* rhombohedral GdPt9 (space group R-3m, #166): PBE density 18.32 g/cm³, energy above competing phases 120 meV/atom, cohesive energy 5.65 eV/atom, states at Fermi level 1.06 per eV per atom
* KSb2 (space group C2/m): r2SCAN density 4.32 g/cm³, energy above competing phases -17 meV/atom, cohesive energy 2.38 eV/atom
* triclinic In7Ta4F24 (space group P-1, #2): r2SCAN+rVV10 density 5.62 g/cm³, energy above competing phases 41 meV/atom, cohesive energy 4.92 eV/atom, states at Fermi level 0.06 per eV per atom
* Tl2HgSnSe4 (space group I-42m): PBE density 7.22 g/cm³, energy above competing phases 4 meV/atom, cohesive energy 2.58 eV/atom; vs experiment: density = 7.7871 g/cm³ (tetragonal, X-ray density)